r²SCAN predicts that Tutton salt Tl2Zn(SeO4)2·6H2O has a unit cell volume (62 atoms) of 709.9 Å³.